First-principles data

amorphous As14Ge11Se48Te27 | r²SCAN+rVV10 (remark: a learned potential made the glass; this method failed its lab check; its conductivities tend to be low) | harmonic (Allen-Feldman) thermal conductivity at 600 K: 0.126 W/mK
amorphous Zr0.63Hf0.37O2 | r²SCAN+rVV10 (remark: a learned potential made the glass; this method failed its lab check; its conductivities tend to be low) | harmonic (Allen-Feldman) thermal conductivity at 100 K: 0.454 W/mK | harmonic (Allen-Feldman) thermal conductivity at 150 K: 0.646 W/mK | harmonic (Allen-Feldman) thermal conductivity at 200 K: 0.787 W/mK | harmonic (Allen-Feldman) thermal conductivity at 250 K: 0.888 W/mK | harmonic (Allen-Feldman) thermal conductivity at 400 K: 1.05 W/mK | harmonic (Allen-Feldman) thermal conductivity at 500 K: 1.09 W/mK